Calculated properties

1. Pd₅Mg₂GeSi₂ in P4/mbm: r²SCAN plasma frequency 3.86 eV, v_F,rms 4.94 ×10⁵ m/s, ρ_0 × λ 17.8 ×10⁻¹⁶ Ω m², lowest plasma frequency ω_p 3.64 eV, max. plasma freq. 4.26 eV, electrical resistivity times electron mean free path (ρ·λ) for transport along the best axis 16.3 ×10⁻¹⁶ Ω m²
2. AuCaAs in P6₃/mmc: r²SCAN average phonon frequency of the Ca atoms 144 cm⁻¹, average phonon frequency of the Au atoms 73 cm⁻¹, average phonon frequency of the As atoms 145 cm⁻¹
3. (111) Al₂Nb₃C surface in P4₁32, top layer Nb₃C₃, then 3 Nb and, on the other side, top layer 3 Nb, then 3 Al: r²SCAN average surface energy 2.49 J/m^2, mean tensile surface stress τ (in-plane average) 1.1 N/m
4. C₂₀H₃₆NiS₈ in P1̄: r2SCAN+rVV10 volume 10 Å^3/atom
5. Pb₂CaSrBr₈ in P2/m: HSE theoretical minimum direct band gap 3.98 eV, theoretical E_g (with SOC) 3.33 eV, theoretical spin-orbit-corrected direct band-gap energy 3.33 eV
6. PtZr₅ in Cmmm: r²SCAN interband part of Im ε(ω) at a photon energy of 3 eV 16, interband part of Im ε(ω) at a photon energy of 5 eV 10
7. rock-salt YBi in Fm-3m: HSE06 + SOC Seebeck coefficient α at 300 K without doping -7 μV K⁻¹, Seebeck coefficient α at 600 K without doping -13 μV K⁻¹, Seebeck coefficient α at 900 K without doping -19 μV K⁻¹
8. Fe₂OF₃ in Imma: r2SCAN+U B/G 2.83, v_l 6.65 km s⁻¹, transverse wave speed c_T 3.26 km s⁻¹, mean sound velocity v_m 3.66 km s⁻¹, T_Debye 481 K, amorphous limit of the lattice thermal conductivity 1.4 W/(m K)
9. K0.5Na0.5Ta0.5Sb0.5O3/PbZrO3 on NdScO3(001): a dielectric-dependent hybrid + SOC valence band step from PbZrO₃ to K₀.₅Na₀.₅Ta₀.₅Sb₀.₅O₃ -1.33 eV, theoretical E_g(K₀.₅Na₀.₅Ta₀.₅Sb₀.₅O₃) 4.92 eV, theoretical E_g(PbZrO₃) 3.32 eV
10. Ta₆EuCs₂Cl₁₈ in R3̄: r2SCAN+rVV10 ΔE_hull 0.0 meV per atom, cohesive energy 4.75 eV per atom, mass density 5.33 g cm⁻³, DFT+SOC formation energy -1.870 eV per atom
11. (001) TiSi surface in Cmcm, top layer TiSi, then TiSi: r²SCAN mean in-plane tensile surface stress 2.1 N/m
12. TeO₃ in R32: r2SCAN+rVV10 incompressibility 146 GPa